Computed values

Ba1 Mg1 O2 in No. 152 by QSGW with the vertex => quasiparticle band gap from QSGW including vertex corrections 6.49 eV, minimum direct band gap from QSGW with vertex corrections 6.61 eV